Simulation summary

r2SCAN+rVV10 predicts that Cs4Y3USe8 (R-3m) has an electric field gradient (EFG) V_zz at yttrium nuclei of 1.57 ×10²¹ V/m² and an Y quadrupolar asymmetry parameter η_Q of 0.28.

r2SCAN predicts that monoclinic AgC2N5 (P2_1/c) has an electric field gradient (EFG) V_zz at silver nuclei of 13.8 ×10²¹ V/m² and an Ag quadrupolar asymmetry parameter η_Q of 0.96.

r2SCAN+rVV10 predicts that monoclinic TlDyP2Se6 (P2_1) has an electric field gradient (EFG) V_zz at thallium nuclei of 4.90 ×10²¹ V/m² and a Tl quadrupolar asymmetry parameter η_Q of 0.20.

r2SCAN predicts that RaSr2MgSi2O8 (P-3m1) has an electric field gradient (EFG) V_zz at radium nuclei of -29.1 ×10²¹ V/m², a Ra quadrupolar asymmetry parameter η_Q of 0.00, an electric field gradient (EFG) V_zz at strontium nuclei of -3.18 ×10²¹ V/m², a Sr quadrupolar asymmetry parameter η_Q of 0.00, a magnitude of the Sr quadrupole coupling constant of 23.5 MHz and a frequency of the uppermost Sr NQR line of 3.91 MHz.

r2SCAN gives tetragonal ScPd2Pt5 (I4/mmm) an electric field gradient (EFG) V_zz at scandium nuclei of -0.60 ×10²¹ V/m², a Sc quadrupolar asymmetry parameter η_Q of 0.00, a magnitude of the Sc quadrupole coupling constant of 3.20 MHz, a frequency of the uppermost Sc NQR line of 0.686 MHz, an electric field gradient (EFG) V_zz at palladium nuclei of 0.79 ×10²¹ V/m² and a Pd quadrupolar asymmetry parameter η_Q of 0.00.

r2SCAN+rVV10 predicts that BaLaCl5 (C2/c) has an electric field gradient (EFG) V_zz at barium nuclei of 4.69 ×10²¹ V/m², a Ba quadrupolar asymmetry parameter η_Q of 0.14, a magnitude of the Ba quadrupole coupling constant of 26.8 MHz, a frequency of the uppermost Ba NQR line of 13.4 MHz, an electric field gradient (EFG) V_zz at lanthanum nuclei of 7.95 ×10²¹ V/m² and a La quadrupolar asymmetry parameter η_Q of 0.44.

r2SCAN gives TlOsF6 (R-3m) an electric field gradient (EFG) V_zz at thallium nuclei of 4.09 ×10²¹ V/m², a Tl quadrupolar asymmetry parameter η_Q of 0.00, an electric field gradient (EFG) V_zz at fluorine nuclei of 12.9 ×10²¹ V/m² and a F quadrupolar asymmetry parameter η_Q of 0.14.

r2SCAN predicts that Eu6TeO12 (R-3) has an electric field gradient (EFG) V_zz at tellurium nuclei of 3.56 ×10²¹ V/m² and a Te quadrupolar asymmetry parameter η_Q of 0.00.

r2SCAN gives CeRh2Ge2 (I4/mmm) an electric field gradient (EFG) V_zz at rhodium nuclei of -2.75 ×10²¹ V/m², a Rh quadrupolar asymmetry parameter η_Q of 0.00, an electric field gradient (EFG) V_zz at germanium nuclei of 5.35 ×10²¹ V/m², a Ge quadrupolar asymmetry parameter η_Q of 0.00, a magnitude of the Ge quadrupole coupling constant of 25.4 MHz and a frequency of the uppermost Ge NQR line of 4.23 MHz.

r2SCAN+U gives trigonal AgCrMo2O8 (P-3m1) an electric field gradient (EFG) V_zz at molybdenum nuclei of 1.34 ×10²¹ V/m², a Mo quadrupolar asymmetry parameter η_Q of 0.03, a magnitude of the Mo quadrupole coupling constant of 0.715 MHz and a frequency of the uppermost Mo NQR line of 0.214 MHz.

r2SCAN predicts that hexagonal SrNi3Au2 (P6/mmm) has an electric field gradient (EFG) V_zz at strontium nuclei of 6.78 ×10²¹ V/m², a Sr quadrupolar asymmetry parameter η_Q of 0.00, a magnitude of the Sr quadrupole coupling constant of 50.0 MHz and a frequency of the uppermost Sr NQR line of 8.34 MHz.

r2SCAN+U predicts that double perovskite NaHoNiWO6 has an electric field gradient (EFG) V_zz at sodium nuclei of -0.72 ×10²¹ V/m², a Na quadrupolar asymmetry parameter η_Q of 0.73, a magnitude of the Na quadrupole coupling constant of 1.82 MHz, a frequency of the uppermost Na NQR line of 0.988 MHz, an electric field gradient (EFG) V_zz at nickel nuclei of -1.05 ×10²¹ V/m² and a Ni quadrupolar asymmetry parameter η_Q of 0.61.

r2SCAN predicts that tetragonal Ti2Pd2Cu2GaAl (P-4m2) has an electric field gradient (EFG) V_zz at palladium nuclei of 0.67 ×10²¹ V/m², a Pd quadrupolar asymmetry parameter η_Q of 0.92, a magnitude of the Pd quadrupole coupling constant of 10.8 MHz, a frequency of the uppermost Pd NQR line of 2.88 MHz, an electric field gradient (EFG) V_zz at copper nuclei of -0.25 ×10²¹ V/m² and a Cu quadrupolar asymmetry parameter η_Q of 0.50.

r2SCAN+U gives Na2CdUCl8 (P2/m) an electric field gradient (EFG) V_zz at sodium nuclei of 0.52 ×10²¹ V/m², a Na quadrupolar asymmetry parameter η_Q of 0.19, a magnitude of the Na quadrupole coupling constant of 1.32 MHz, a frequency of the uppermost Na NQR line of 0.662 MHz, an electric field gradient (EFG) V_zz at cadmium nuclei of -16.9 ×10²¹ V/m² and a Cd quadrupolar asymmetry parameter η_Q of 0.22.

r2SCAN predicts that monoclinic La2Y3N4 (C2/m) has an electric field gradient (EFG) V_zz at lanthanum nuclei of -12.4 ×10²¹ V/m², a La quadrupolar asymmetry parameter η_Q of 0.16, a magnitude of the La quadrupole coupling constant of 61.8 MHz and a frequency of the uppermost La NQR line of 13.2 MHz.

r2SCAN predicts that monoclinic Y2Ir2Ge (C2/c) has an electric field gradient (EFG) V_zz at yttrium nuclei of 7.68 ×10²¹ V/m², an Y quadrupolar asymmetry parameter η_Q of 0.99, an electric field gradient (EFG) V_zz at germanium nuclei of -4.82 ×10²¹ V/m², a Ge quadrupolar asymmetry parameter η_Q of 0.48, a magnitude of the Ge quadrupole coupling constant of 22.9 MHz and a frequency of the uppermost Ge NQR line of 3.74 MHz.

r2SCAN gives MnNi3Cu4 (C2/m) an electric field gradient (EFG) V_zz at manganese nuclei of -1.55 ×10²¹ V/m², a Mn quadrupolar asymmetry parameter η_Q of 0.82, a magnitude of the Mn quadrupole coupling constant of 12.4 MHz and a frequency of the uppermost Mn NQR line of 3.37 MHz.

r2SCAN gives orthorhombic Ca3Zn3Al2 (Pnma) an electric field gradient (EFG) V_zz at aluminum nuclei of 1.63 ×10²¹ V/m², an Al quadrupolar asymmetry parameter η_Q of 0.47, a magnitude of the Al quadrupole coupling constant of 5.76 MHz and a frequency of the uppermost Al NQR line of 1.66 MHz.

r2SCAN+rVV10 gives triclinic C10H16I2N4S2Zn (P-1) an electric field gradient (EFG) V_zz at zinc nuclei of 3.49 ×10²¹ V/m², a Zn quadrupolar asymmetry parameter η_Q of 0.20, a magnitude of the Zn quadrupole coupling constant of 10.3 MHz and a frequency of the uppermost Zn NQR line of 3.07 MHz.

r2SCAN gives Na2LiGaF6 (P21/c) an electric field gradient (EFG) V_zz at sodium nuclei of -0.57 ×10²¹ V/m², a Na quadrupolar asymmetry parameter η_Q of 0.26, a magnitude of the Na quadrupole coupling constant of 1.44 MHz, a frequency of the uppermost Na NQR line of 0.726 MHz, an electric field gradient (EFG) V_zz at lithium nuclei of 0.016 ×10²¹ V/m² and a Li quadrupolar asymmetry parameter η_Q of 0.84.

r2SCAN gives tetragonal LuNi2Si2 (I4/mmm) an electric field gradient (EFG) V_zz at lutetium nuclei of -1.55 ×10²¹ V/m², a Lu quadrupolar asymmetry parameter η_Q of 0.00, a magnitude of the Lu quadrupole coupling constant of 130 MHz, a frequency of the uppermost Lu NQR line of 27.9 MHz, an electric field gradient (EFG) V_zz at nickel nuclei of 0.27 ×10²¹ V/m² and a Ni quadrupolar asymmetry parameter η_Q of 0.00.

r2SCAN gives Ni6GaAs (P4/mmm) an electric field gradient (EFG) V_zz at gallium nuclei of 0.06 ×10²¹ V/m², a Ga quadrupolar asymmetry parameter η_Q of 0.00, a magnitude of the Ga quadrupole coupling constant of 0.249 MHz, a frequency of the uppermost Ga NQR line of 0.125 MHz, an electric field gradient (EFG) V_zz at arsenic nuclei of -0.97 ×10²¹ V/m² and an As quadrupolar asymmetry parameter η_Q of 0.00.

r2SCAN predicts that Ca4Pd3Ag2 (C2/m) has an electric field gradient (EFG) V_zz at silver nuclei of 4.46 ×10²¹ V/m² and an Ag quadrupolar asymmetry parameter η_Q of 0.22.

r2SCAN predicts that trigonal TiRhZn (P-3m1) has an electric field gradient (EFG) V_zz at titanium nuclei of 0.21 ×10²¹ V/m², a Ti quadrupolar asymmetry parameter η_Q of 0.00, a magnitude of the Ti quadrupole coupling constant of 1.24 MHz, a frequency of the uppermost Ti NQR line of 0.266 MHz, an electric field gradient (EFG) V_zz at rhodium nuclei of 3.72 ×10²¹ V/m² and a Rh quadrupolar asymmetry parameter η_Q of 0.00.